Computed values

## I41/amd Mo2N(001) on P42/mnm FeGa3(001)
r2SCAN+rVV10 results
remark: this method failed a lab check: work of separation
separation work: 2.91 J m-2